At the HSE06 level, hexagonal MnAl6Ge2 (P-62m) shows a density of states within about 0.2 eV of the Fermi energy of 0.201 states/eV per atom, a Hill-averaged shear modulus GH of 58.93 GPa, a Young's modulus E in the Hill approximation of 147.7 GPa, a stiffness matrix element C11 of 186.1 GPa, a stiffness matrix element C12 of 73.43 GPa and a stiffness matrix element C13 of 58.83 GPa.

At the HSE06 level, monoclinic Cu2CdGeTe2Se2 (C2) shows a calculated band-gap energy of 0.8 eV.